Computed values

- Ag2In2GeS6 (Cc): r2SCAN+rVV10 magnetic moment per atom 0.00 μB per atom
- V2CN (R-3m): DFT (r2SCAN) magnetic moment per atom 0.00 μB per atom
- K2PtCl6-type rubidium hafnium chloride: r2SCAN+rVV10 magnetic moment per atom 0.00 μB per atom
- LiNiGa$_2$ (Fm$\bar{3}$m): DFT-PBE magnetic moment per atom 0.00 μB per atom
- Ir$_3$ZnIn$_2$ (P$\bar{3}$m1): DFT-PBEsol magnetic moment per atom 0.00 μB per atom
- CsLuS$_2$ (P6$_3$/mmc): hybrid DFT (HSE06) magnetic moment per atom 0.00 μB per atom
- laitakarite (Bi$_4$Se$_3$) (R$\bar{3}$m): r2SCAN+rVV10 magnetic moment per atom 0.00 μB per atom
- thallium monotelluride (Fm$\bar{3}$m): DFT (r2SCAN) magnetic moment per atom 0.00 μB per atom
- Y$_4$Ir$_2$CuBr$_2$ (I4/mmm): DFT-PBE magnetic moment per atom 0.00 μB per atom
- NaNbO$_2$ (P6$_3$/mmc): r2SCAN+rVV10 magnetic moment per atom 0.00 μB per atom
- NaI2F (P-6m2): DFT (r2SCAN) magnetic moment per atom 0.00 μB per atom
- IrTe$_2$I (Pca2$_1$): r2SCAN+D4 magnetic moment per atom 0.00 μB per atom
- nickel monoaluminide (P$\bar{6}$m2), using the AgAl cell parameters: DFT-PBE magnetic moment per atom 0.00 μB per atom
- K3NiF6 (C2/m): r2SCAN+U (remark: the magnetic order is undecided) magnetic moment per atom 0.10 μB per atom
- CsAs$_4$O$_6$Cl (P6/mmm): r2SCAN+rVV10 magnetic moment per atom 0.00 μB per atom
- TaReB (Pmma): DFT-PBE magnetic moment per atom 0.00 μB per atom
- RuB2S3 (P6322): DFT (r2SCAN) magnetic moment per atom 0.00 μB per atom
- Ca$_2$Bi$_2$TeCl$_5$ (R3m): r2SCAN+rVV10 magnetic moment per atom 0.00 μB per atom
- Si$_2$B$_2$O$_7$ (C2): DFT (r2SCAN) magnetic moment per atom 0.00 μB per atom
- Co$_2$AsP$_5$ (C2/m): DFT (r2SCAN) magnetic moment per atom 0.00 μB per atom
- AgBiOS (P4/nmm): r2SCAN+rVV10 magnetic moment per atom 0.00 μB per atom
- YbHg2 (P6/mmm): DFT (r2SCAN) magnetic moment per atom 0.00 μB per atom
- Y$_2$Hf$_4$W$_9$Re$_3$ (C2/m): DFT-PBE magnetic moment per atom 0.00 μB per atom
- Ge$_2$O$_3$Br$_2$ (R$\bar{3}$): r2SCAN+D4 magnetic moment per atom 0.00 μB per atom
- Li6B5 (P-6m2): DFT-PBE magnetic moment per atom 0.00 μB per atom
- LuBiF$_6$ (P$\bar{6}$): r2SCAN+rVV10 magnetic moment per atom 0.00 μB per atom
- HfMo4Sb4 (I4/m): DFT (r2SCAN) magnetic moment per atom 0.00 μB per atom
- BaPdF$_4$ (Cmc2$_1$): r2SCAN+rVV10 magnetic moment per atom 0.00 μB per atom
- Lu$_2$NiIn (Cmcm): DFT (r2SCAN) magnetic moment per atom 0.00 μB per atom
- HfNi$_2$Al (Fm$\bar{3}$m), using the HfPd$_2$Al cell parameters: TPSS magnetic moment per atom 0.00 μB per atom
- NpAu$_2$Cd$_2$ (C2/m): DFT (r2SCAN) magnetic moment per atom 0.00 μB per atom
- aluminum antimonide (P$\bar{3}$m1): DFT-PBE magnetic moment per atom 0.00 μB per atom